{"compound": "CrPd4Au", "space_group": "No. 12", "method": "r2SCAN", "remark": "metallic, and in good metals electrons carry most of the heat", "K/μ": 3.56, "longitudinal acoustic velocity [km/s]": 4.33, "S-wave velocity VS [km/s]": 1.96, "average acoustic velocity [km/s]": 2.21, "Debye temperature [K]": 265, "amorphous limit of the lattice thermal conductivity [W m-1 K-1]": 0.75}
{"compound": "TlBiO2", "space_group": "C2/c", "method": "r²SCAN+rVV10", "K/μ": 1.83, "longitudinal acoustic velocity [km/s]": 2.26, "S-wave velocity VS [km/s]": 1.27, "average acoustic velocity [km/s]": 1.42, "Debye temperature [K]": 154, "amorphous limit of the lattice thermal conductivity [W m-1 K-1]": 0.36}
{"compound": "La2Rh2Al", "space_group": "No. 15", "method": "r2SCAN", "remark": "metallic, and in good metals electrons carry most of the heat", "K/μ": 4.84, "longitudinal acoustic velocity [km/s]": 3.84, "S-wave velocity VS [km/s]": 1.54, "average acoustic velocity [km/s]": 1.75, "Debye temperature [K]": 185, "amorphous limit of the lattice thermal conductivity [W m-1 K-1]": 0.49}
{"compound": "Ca10Ge6F", "space_group": "No. 121", "method": "r2SCAN", "remark": "metallic, and in good metals electrons carry most of the heat", "K/μ": 1.67, "longitudinal acoustic velocity [km/s]": 4.93, "S-wave velocity VS [km/s]": 2.84, "average acoustic velocity [km/s]": 3.16, "Debye temperature [K]": 319, "amorphous limit of the lattice thermal conductivity [W m-1 K-1]": 0.68}
{"compound": "VW3P8", "space_group": "No. 8", "method": "r2SCAN", "remark": "metallic, and in good metals electrons carry most of the heat", "K/μ": 1.45, "longitudinal acoustic velocity [km/s]": 6.60, "S-wave velocity VS [km/s]": 3.95, "average acoustic velocity [km/s]": 4.38, "Debye temperature [K]": 535, "amorphous limit of the lattice thermal conductivity [W m-1 K-1]": 1.4}
{"compound": "V3W", "space_group": "Immm", "method": "r2SCAN", "remark": "metallic, and in good metals electrons carry most of the heat", "K/μ": 4.53, "longitudinal acoustic velocity [km/s]": 5.34, "S-wave velocity VS [km/s]": 2.21, "average acoustic velocity [km/s]": 2.50, "Debye temperature [K]": 309, "amorphous limit of the lattice thermal conductivity [W m-1 K-1]": 0.94}
{"compound": "AgZn2GaTe4", "space_group": "No. 121", "method": "r²SCAN+rVV10", "K/μ": 2.41, "longitudinal acoustic velocity [km/s]": 3.68, "S-wave velocity VS [km/s]": 1.91, "average acoustic velocity [km/s]": 2.13, "Debye temperature [K]": 207, "amorphous limit of the lattice thermal conductivity [W m-1 K-1]": 0.44}
{"compound": "Sc8Ga2Sn", "space_group": "C2/m", "method": "r2SCAN", "remark": "metallic, and in good metals electrons carry most of the heat", "K/μ": 1.97, "longitudinal acoustic velocity [km/s]": 5.22, "S-wave velocity VS [km/s]": 2.87, "average acoustic velocity [km/s]": 3.20, "Debye temperature [K]": 340, "amorphous limit of the lattice thermal conductivity [W m-1 K-1]": 0.78}
{"compound": "Ag2InGeSe4", "space_group": "Pmn21", "method": "r²SCAN+rVV10", "remark": "metallic, and in good metals electrons carry most of the heat", "K/μ": 3.88, "longitudinal acoustic velocity [km/s]": 3.40, "S-wave velocity VS [km/s]": 1.49, "average acoustic velocity [km/s]": 1.68, "Debye temperature [K]": 168, "amorphous limit of the lattice thermal conductivity [W m-1 K-1]": 0.40}
{"compound": "Rh4Cu3Ge", "space_group": "No. 139", "method": "r2SCAN", "remark": "metallic, and in good metals electrons carry most of the heat", "K/μ": 3.03, "longitudinal acoustic velocity [km/s]": 5.33, "S-wave velocity VS [km/s]": 2.55, "average acoustic velocity [km/s]": 2.87, "Debye temperature [K]": 364, "amorphous limit of the lattice thermal conductivity [W m-1 K-1]": 1.1}
{"compound": "CaY5In6", "space_group": "No. 71", "method": "r2SCAN", "remark": "metallic, and in good metals electrons carry most of the heat", "K/μ": 2.32, "longitudinal acoustic velocity [km/s]": 3.87, "S-wave velocity VS [km/s]": 2.02, "average acoustic velocity [km/s]": 2.26, "Debye temperature [K]": 226, "amorphous limit of the lattice thermal conductivity [W m-1 K-1]": 0.49}
{"compound": "tetragonal CsHF2", "method": "r2SCAN", "K/μ": 3.04, "longitudinal acoustic velocity [km/s]": 2.91, "S-wave velocity VS [km/s]": 1.39, "average acoustic velocity [km/s]": 1.57, "Debye temperature [K]": 177, "amorphous limit of the lattice thermal conductivity [W m-1 K-1]": 0.46}
{"compound": "InSn2Br5", "space_group": "No. 140", "method": "r²SCAN+rVV10", "K/μ": 1.76, "longitudinal acoustic velocity [km/s]": 2.52, "S-wave velocity VS [km/s]": 1.43, "average acoustic velocity [km/s]": 1.59, "Debye temperature [K]": 152, "amorphous limit of the lattice thermal conductivity [W m-1 K-1]": 0.31}
{"compound": "Au2BiTe", "space_group": "R-3m", "method": "r²SCAN+rVV10", "remark": "metallic, and in good metals electrons carry most of the heat", "K/μ": 4.82, "longitudinal acoustic velocity [km/s]": 3.02, "S-wave velocity VS [km/s]": 1.22, "average acoustic velocity [km/s]": 1.38, "Debye temperature [K]": 142, "amorphous limit of the lattice thermal conductivity [W m-1 K-1]": 0.36}
{"compound": "Sb3TeSe3", "space_group": "I-43m", "method": "r²SCAN+rVV10", "remark": "metallic, and in good metals electrons carry most of the heat", "K/μ": 2.74, "longitudinal acoustic velocity [km/s]": 2.81, "S-wave velocity VS [km/s]": 1.39, "average acoustic velocity [km/s]": 1.56, "Debye temperature [K]": 151, "amorphous limit of the lattice thermal conductivity [W m-1 K-1]": 0.33}
{"compound": "Y10Sn3Sb3", "space_group": "No. 189", "method": "r2SCAN", "remark": "metallic, and in good metals electrons carry most of the heat", "K/μ": 1.52, "longitudinal acoustic velocity [km/s]": 4.64, "S-wave velocity VS [km/s]": 2.74, "average acoustic velocity [km/s]": 3.04, "Debye temperature [K]": 298, "amorphous limit of the lattice thermal conductivity [W m-1 K-1]": 0.61}
{"compound": "Gd6C3Cl5", "space_group": "C2/m", "method": "r2SCAN", "remark": "metallic, and in good metals electrons carry most of the heat", "K/μ": 1.54, "longitudinal acoustic velocity [km/s]": 3.94, "S-wave velocity VS [km/s]": 2.32, "average acoustic velocity [km/s]": 2.57, "Debye temperature [K]": 273, "amorphous limit of the lattice thermal conductivity [W m-1 K-1]": 0.61}
{"compound": "La2Mg4NiAu", "space_group": "No. 38", "method": "r2SCAN", "remark": "metallic, and in good metals electrons carry most of the heat", "K/μ": 2.05, "longitudinal acoustic velocity [km/s]": 4.01, "S-wave velocity VS [km/s]": 2.18, "average acoustic velocity [km/s]": 2.43, "Debye temperature [K]": 253, "amorphous limit of the lattice thermal conductivity [W m-1 K-1]": 0.57}
{"compound": "CsCl-type BaSe", "method": "r²SCAN+rVV10", "K/μ": 1.96, "longitudinal acoustic velocity [km/s]": 3.62, "S-wave velocity VS [km/s]": 2.00, "average acoustic velocity [km/s]": 2.23, "Debye temperature [K]": 211, "amorphous limit of the lattice thermal conductivity [W m-1 K-1]": 0.43}
{"compound": "Sr2CuAuSb2", "space_group": "No. 187", "method": "r²SCAN+rVV10", "K/μ": 1.59, "longitudinal acoustic velocity [km/s]": 3.84, "S-wave velocity VS [km/s]": 2.25, "average acoustic velocity [km/s]": 2.49, "Debye temperature [K]": 248, "amorphous limit of the lattice thermal conductivity [W m-1 K-1]": 0.52}
{"compound": "Ca2Cu6Ge5", "space_group": "No. 139", "method": "r2SCAN", "remark": "metallic, and in good metals electrons carry most of the heat", "K/μ": 2.51, "longitudinal acoustic velocity [km/s]": 4.76, "S-wave velocity VS [km/s]": 2.43, "average acoustic velocity [km/s]": 2.72, "Debye temperature [K]": 317, "amorphous limit of the lattice thermal conductivity [W m-1 K-1]": 0.82}
{"compound": "Zr6RhSb2", "space_group": "No. 189", "method": "r2SCAN", "remark": "metallic, and in good metals electrons carry most of the heat", "K/μ": 1.83, "longitudinal acoustic velocity [km/s]": 5.31, "S-wave velocity VS [km/s]": 2.99, "average acoustic velocity [km/s]": 3.32, "Debye temperature [K]": 354, "amorphous limit of the lattice thermal conductivity [W m-1 K-1]": 0.81}
{"compound": "Cs2AgCl7", "space_group": "No. 139", "method": "r²SCAN+rVV10", "K/μ": 2.32, "longitudinal acoustic velocity [km/s]": 2.92, "S-wave velocity VS [km/s]": 1.53, "average acoustic velocity [km/s]": 1.71, "Debye temperature [K]": 164, "amorphous limit of the lattice thermal conductivity [W m-1 K-1]": 0.35}
{"compound": "Be2(BO3)I", "space_group": "R-3c", "method": "r2SCAN", "K/μ": 2.28, "longitudinal acoustic velocity [km/s]": 6.39, "S-wave velocity VS [km/s]": 3.36, "average acoustic velocity [km/s]": 3.76, "Debye temperature [K]": 458, "amorphous limit of the lattice thermal conductivity [W m-1 K-1]": 1.2}